DFT results

1. hexagonal Cs₃Ir₂H₉ (P6₃/mmc): r2SCAN energy above hull 0.0 meV/atom, cohesive energy 3.06 eV/atom, density 4.98 g/cm³, formation energy with spin-orbit coupling -0.394 eV/atom
2. GdAgSeS (P21): r2SCAN energy above hull 17 meV/atom, cohesive energy 4.56 eV/atom, density 6.56 g/cm³
3. Rb3LiNp3S8 (R-3m): r²SCAN+rVV10 energy above hull 54 meV/atom, cohesive energy 4.61 eV/atom, density 4.80 g/cm³, formation energy with spin-orbit coupling -1.713 eV/atom
4. rhombohedral Li₄Y₃ScS₈ (R-3m): r2SCAN energy above hull 9 meV/atom, cohesive energy 4.98 eV/atom, density 3.12 g/cm³
5. Ruddlesden–Popper Na₂Gd₂Ti₃O₁₀: r2SCAN energy above hull 77 meV/atom, cohesive energy 6.31 eV/atom, density 5.40 g/cm³
6. rhombohedral CrSiS₃ (R-3): r²SCAN+rVV10 energy above hull 25 meV/atom, cohesive energy 4.40 eV/atom, density 3.10 g/cm³
7. monoclinic La₂NICl₂ (C2/m): r²SCAN+rVV10 energy above hull 55 meV/atom, cohesive energy 5.22 eV/atom, density 4.87 g/cm³, formation energy with spin-orbit coupling -2.328 eV/atom
8. tetragonal CuMg₃₀ZnO₃₂ (P4/mmm): r2SCAN energy above hull 11 meV/atom, cohesive energy 5.16 eV/atom, density 3.82 g/cm³
9. monoclinic C₇H₂NBr₃ (P2₁/m): r²SCAN+rVV10 energy above hull 328 meV/atom, cohesive energy 5.04 eV/atom, density 2.71 g/cm³
10. monoclinic K₃Cu₂HgF₉ (C2): r²SCAN+U energy above hull 25 meV/atom, density 4.65 g/cm³, formation energy with spin-orbit coupling -2.312 eV/atom
11. tetragonal K₂MnBr₂F₂ (I4/mmm): r²SCAN+U energy above hull 28 meV/atom, density 3.52 g/cm³
12. monoclinic Cs₂Li₂NpS₄ (C2/m): r²SCAN+rVV10 energy above hull 0.0 meV/atom, cohesive energy 4.15 eV/atom, density 4.62 g/cm³, formation energy with spin-orbit coupling -1.700 eV/atom
13. Pr3EuAl4O12 (C2): r2SCAN energy above hull 7 meV/atom, density 6.81 g/cm³, net moment without the 4f moments of Pr 6 μB per formula unit
14. orthorhombic Sr₅Hf₃F₂₂ (P2₁2₁2): r2SCAN energy above hull 0.0 meV/atom, cohesive energy 5.79 eV/atom, density 5.75 g/cm³, formation energy with spin-orbit coupling -4.204 eV/atom
15. C14H18N12O8Zn (P-1): r²SCAN+rVV10 energy above hull 236 meV/atom, cohesive energy 4.71 eV/atom, density 1.78 g/cm³
16. orthorhombic BaZn₂Si₂O₇ (Cmcm): r2SCAN energy above hull 0.0 meV/atom, cohesive energy 5.53 eV/atom, density 4.31 g/cm³
17. Rb2NaGdF6 (Fm-3m): r2SCAN energy above hull 23 meV/atom, cohesive energy 4.71 eV/atom, density 4.37 g/cm³
18. hexagonal KCoCl₃ (P6₃/mmc): r²SCAN+U energy above hull 22 meV/atom, density 2.75 g/cm³
19. monoclinic Cu₂ZnGeTeS₃ (Cm): r2SCAN energy above hull 52 meV/atom, cohesive energy 3.47 eV/atom, density 4.96 g/cm³, formation energy with spin-orbit coupling -0.438 eV/atom
20. monoclinic TlYGeS₄ (P2₁/m): r²SCAN+rVV10 energy above hull 1 meV/atom, cohesive energy 4.47 eV/atom, density 4.77 g/cm³, formation energy with spin-orbit coupling -1.153 eV/atom
21. rhombohedral PbCd(CO₃)₂ (R-3): r2SCAN energy above hull 17 meV/atom, cohesive energy 5.10 eV/atom, density 5.59 g/cm³, formation energy with spin-orbit coupling -1.447 eV/atom
22. BaSc2O4 (Fd-3m): r2SCAN energy above hull 116 meV/atom, cohesive energy 6.55 eV/atom, density 4.59 g/cm³
23. rhombohedral K₃HgI₃ (R-3): r²SCAN+rVV10 energy above hull 114 meV/atom, cohesive energy 2.46 eV/atom, density 3.56 g/cm³, formation energy with spin-orbit coupling -1.314 eV/atom
24. monoclinic Zn₃AsP (P2₁/m): r2SCAN energy above hull 86 meV/atom, cohesive energy 2.30 eV/atom, density 5.18 g/cm³
25. monoclinic Li₄TlSbO₆ (C2): r2SCAN energy above hull 22 meV/atom, cohesive energy 4.08 eV/atom, density 5.93 g/cm³, formation energy with spin-orbit coupling -1.742 eV/atom
26. tetragonal K₂BaPuF₈ (I-4m2): r²SCAN+U energy above hull 1 meV/atom, density 4.84 g/cm³
27. monoclinic Pb₂ZnO₂Cl₂ (C2/m): r²SCAN+rVV10 energy above hull 6 meV/atom, cohesive energy 3.81 eV/atom, density 7.00 g/cm³, formation energy with spin-orbit coupling -1.418 eV/atom
28. tetragonal LiAc₂CoO₆ (I4/mmm): r²SCAN+U energy above hull 0.0 meV/atom, density 8.69 g/cm³, formation energy with spin-orbit coupling -2.587 eV/atom
29. triclinic C₁₂H₇BrCl₂O₃S (P-1): r²SCAN+rVV10 energy above hull 291 meV/atom, cohesive energy 4.98 eV/atom, density 1.97 g/cm³
30. monoclinic Cs₂I₄O₁₁ (P2₁/c): r2SCAN energy above hull 0.0 meV/atom, cohesive energy 2.93 eV/atom, density 4.77 g/cm³, formation energy with spin-orbit coupling -0.699 eV/atom
31. triclinic Tl₆NpCl₁₂ (P-1): r²SCAN+U energy above hull 43 meV/atom, density 4.89 g/cm³
32. rhombohedral CaGa₂O(BO₃)₂ (R32): r2SCAN energy above hull 47 meV/atom, cohesive energy 5.87 eV/atom, density 3.15 g/cm³